- 1L-ZrSe2/1L-HfS2: r²SCAN+rVV10 binding energy 13.7 meV/Å², spacing 3.36 Å, interface dipole 0.000908 eV
- 1L-SnSe2/1L-WSe2: r²SCAN+rVV10 binding energy 15.0 meV/Å², spacing 3.56 Å, interface dipole 0.0468 eV
- 1L-MgAl2Se4/1L-SnS2: r²SCAN+rVV10 (remark: unreliable, as it has next to no gap) binding energy 11.9 meV/Å², spacing 3.54 Å
- CdBr2 on PbBi2Te4: r²SCAN+rVV10 binding energy 10.7 meV/Å², spacing 3.64 Å, interface dipole -0.0425 eV